DFT results

RuRh4 in R-3m by DFT-r2SCAN -> nearest neighbours (Ru–Rh) 2.66 Å, nearest neighbours (Rh–Rh) 2.68 Å